Computed values

r²SCAN gives intermetallic ScPt<sub>4</sub>In (Amm2) an elastic shear modulus of 73 GPa and an elastic modulus (E) of 195 GPa.
r²SCAN gives intermetallic ScTi<sub>3</sub>Rh<sub>12</sub> (P4/mmm) an interband imaginary permittivity ε″ at 0.5 eV of 48, an interband imaginary permittivity ε″ at 0.75 eV of 38, an interband imaginary permittivity ε″ at 1 eV of 67, an interband imaginary permittivity ε″ at 1.25 eV of 52, an interband imaginary permittivity ε″ at 1.5 eV of 45 and an interband imaginary permittivity ε″ at 2 eV of 37.
SOGGA11 predicts that Ti substituting for Ca in Ca2AgGa6Sn (C222) (1 in 6) has a DOS within ~0.4 eV of E<sub>F</sub> of 0.340 states/eV per atom.
HSE06 predicts that Ga on Hf's site next to Ti on Hf's site in HfZrO4 (Pc) (an ordered alloy) (remark: the host may rearrange around Ga_Hf–Ti_Hf(+2); the host may rearrange around Ga_Hf(+1); the host may rearrange around Ti_Hf(+2)) has an E<sub>bind</sub> (Fermi level at the host's own trapped hole's level, positive = bound) of 0.15 eV.
HSE06 predicts that SrYScTe4 (P2/m) (+2.4% biaxial strain in the (001) plane) has a lattice constant a of 7.630 angstrom, a lattice parameter b of 4.461 angstrom, a c of 7.968 angstrom, a ρ<sub>calc</sub> of 4.697 g/cm^3, an average nearest-neighbor distance ⟨d<sub>NN</sub>⟩ of 3.046 angstrom and a shortest center-to-vertex distance in the Y coordination polyhedron of 3.047 angstrom.
r2SCAN+rVV10 predicts that strontium calcium magnesium selenide (Sr<sub>2</sub>CaMgSe<sub>4</sub>) (P2/m) (at 600 K) has a median mean free path of heat-carrying phonons of 10 nm, a median v<sub>g</sub> (heat carriers) of 2.3 km s⁻¹ and a median relaxation time τ of the heat carriers of 4.4 ps.
r²SCAN predicts that the (101) surface of platinum selenide (PtSe) (P4<sub>2</sub>/mmc) (Se-terminated, with 2 Pt beneath, from the bulk band edges) has a surface ionization potential (IP) of 5.7 eV.
r²SCAN predicts that intermetallic Mg<sub>2</sub>Ir<sub>2</sub>Ga (Immm) has an average volume per atom of 17 Å^3/atom.
r2SCAN+SOC predicts that hole carriers in Na<sub>2</sub>Ba<sub>2</sub>B<sub>10</sub>O<sub>17</sub>(OH)<sub>2</sub> (C2) (remark: The holes are so heavy that they may hop rather than move in bands, which the calculation assumes) has a Seebeck coefficient (1e+18 cm⁻³ doping, 300 K) of 738 uV/K, a Seebeck coefficient (1e+19 cm⁻³ doping, 300 K) of 539 uV/K, a Seebeck coefficient (1e+20 cm⁻³ doping, 300 K) of 341 uV/K and a Seebeck coefficient (1e+21 cm⁻³ doping, 300 K) of 137 uV/K.
r2SCAN+rVV10 gives Mg<sub>2</sub>In<sub>2</sub>SeS<sub>4</sub> (P-3m1) a formation energy from the elements of -1.1 eV/atom.
r²SCAN predicts that Y<sub>2</sub>Nb<sub>2</sub>Ge<sub>2</sub>C (I4/mmm) has a computed E<sub>gap</sub> of 0.0 eV.
r²SCAN gives YCo4Al8 (I4/mmm) a net spin moment of 0.2 μB/atom.
r2SCAN with HSE06 band edges predicts that O vacancy in CsSb(PO4)2 (P-3) (site 2d at 1/3 2/3 0.15) (remark: further charges may be stable) has a transition level ε(2+/+) measured down from the CBM of 3.54 eV, a transition level ε(+/0) measured from the VBM of 2.24 eV and a transition level ε(+/0) measured down from the CBM of 3.00 eV.
HSE06 predicts that the Ga-Cu pair (Ga<sub>As</sub>–Cu<sub>Ga</sub>) in gallium arsenide (GaAs) (remark: Cu_Ga–Ga_As(+2) can rearrange into a lower defect; Cu_Ga–Ga_As can rearrange into a lower defect) has a metastable transition level ε(2+/+) measured from the VBM of 0.70 eV and a metastable transition level ε(2+/+) measured down from the CBM of 0.65 eV.
r²SCAN gives intermetallic Mg<sub>14</sub>ZrZn (P-6m2) an electric field gradient V<sub>zz</sub> at Zr of 2.16 ×10²¹ V/m², a η<sub>Q</sub>(Zr) of 0.00, an unsigned quadrupole coupling constant (QCC) of Zr of 9.19 MHz, a highest Zr NQR frequency of 2.76 MHz, an electric field gradient V<sub>zz</sub> at Zn of 0.46 ×10²¹ V/m² and a η<sub>Q</sub>(Zn) of 0.00.
HSE06 predicts that cesium copper chloride (Cs<sub>2</sub>CuCl<sub>4</sub>) (Pnma) has an optical dielectric constant of 2.80, an index of refraction (n) of 1.67, a Δn of 0.051, a sub-gap reflectivity R of 0.063 and an electronic part of the polarisability (α<sub>el</sub>) of 19.8 Å³ per formula unit. Experimentally, Cs2CuCl4 (Pnma) has a refractive index of 1.678 (at 589 nm, greatest principal value).